[HSE06 hybrid DFT] Al1 O6 Sr2 W1 in I4/mmm: calculated direct band gap = 1.20 eV